[r²SCAN+rVV10 with dielectric-dependent hybrid r²SCAN band edges] tetragonal CdSnAs2 (110) on a cubic CdSe (110) substrate (remark: not checked against measurements): VBO (CdSnAs2 relative to CdSe) = 1.03 eV, CBO (CdSnAs2 relative to CdSe) = -0.54 eV
[r²SCAN+rVV10 with HSE06 band edges] F-43m AlAs(110) on R-3m CdCN2(11-20): VBO (AlAs relative to CdCN2) = 1.28 eV, CBO (AlAs relative to CdCN2) = -0.341 eV
[r²SCAN+rVV10 with HSE06 band edges] Fd-3m C(110) on Pa-3 MgTe2(110), fit 2: VBO (C relative to MgTe2) = -0.894 eV, CBO (C relative to MgTe2) = 2.67 eV
[r²SCAN+rVV10 with HSE06 band edges] monoclinic SrBi2O4 (100) on a cubic CsPbBr3 (100) substrate, coincidence cell 2: VBO (SrBi2O4 relative to CsPbBr3) = -1.32 eV, CBO (SrBi2O4 relative to CsPbBr3) = 1.19 eV
[r²SCAN+rVV10 with HSE06 band edges] cubic Tl2PtCl6 (111) on a cubic HfO2 (111) substrate: VBO (Tl2PtCl6 relative to HfO2) = -0.153 eV, CBO (Tl2PtCl6 relative to HfO2) = -3.02 eV
[r²SCAN+rVV10 with HSE06 band edges] orthorhombic Ba3P4 (110) on a monoclinic Ga2O3 (100) substrate: VBO (Ba3P4 relative to Ga2O3) = 3.79 eV, CBO (Ba3P4 relative to Ga2O3) = 0.70 eV
[r²SCAN+rVV10 with HSE06 band edges] R-3 CaPdF6(01-12) on P42/mnm Bi2MgO6(101): VBO (CaPdF6 relative to Bi2MgO6) = -2.05 eV, CBO (CaPdF6 relative to Bi2MgO6) = 1.32 eV
[r²SCAN+rVV10 with HSE06 band edges] orthorhombic Ag3PS4 (110) on an orthorhombic ScAlN2 (010) [wurtzite (10-10)] substrate: VBO (Ag3PS4 relative to ScAlN2) = -0.312 eV, CBO (Ag3PS4 relative to ScAlN2) = -2.23 eV
[r²SCAN+rVV10 with HSE06 band edges] cubic PbSe (100) on a hexagonal LiO (10-12) substrate: VBO (PbSe relative to LiO) = 2.13 eV
[HSE06] chalcopyrite AgGaTe2 (110) on a tetragonal InGaSb2 (112) [zincblende (110)] substrate, coincidence cell 2 (remark: not checked against measurements): VBO (AgGaTe2 relative to InGaSb2) = -0.55 eV, CBO (AgGaTe2 relative to InGaSb2) = 0.40 eV
[r²SCAN+rVV10 with HSE06 band edges] SiO2 (100) [P41212] on a rhombohedral RbLuS2 (10-14) substrate: VBO (SiO2 relative to RbLuS2) = -3.45 eV, CBO (SiO2 relative to RbLuS2) = 0.874 eV
[r²SCAN+rVV10 with HSE06 band edges] Pm-3m LaAlO3(110) on Fm-3m AgBr(100): VBO (LaAlO3 relative to AgBr) = -1.69 eV, CBO (LaAlO3 relative to AgBr) = 1.23 eV
[r²SCAN+rVV10 with HSE06 band edges] tetragonal PbTiO3 (210) on a tetragonal MgSiAs2 (001) substrate: VBO (PbTiO3 relative to MgSiAs2) = -0.901 eV, CBO (PbTiO3 relative to MgSiAs2) = 0.200 eV
[r²SCAN+rVV10 with HSE06 band edges] Pmn21 AgCd2GaS4(110) on P63mc ZnO(10-10): VBO (AgCd2GaS4 relative to ZnO) = 0.87 eV, CBO (AgCd2GaS4 relative to ZnO) = 0.57 eV
[r²SCAN+rVV10 with HSE06 band edges] rock-salt MgO (100) on a cubic BaZrO3 (100) substrate: VBO (MgO relative to BaZrO3) = 0.255 eV, CBO (MgO relative to BaZrO3) = 2.27 eV
[r²SCAN+rVV10 with HSE06 band edges] cubic RbF (100) on a cubic NaCl (100) substrate, coincidence cell 2: VBO (RbF relative to NaCl) = -0.711 eV, CBO (RbF relative to NaCl) = 0.346 eV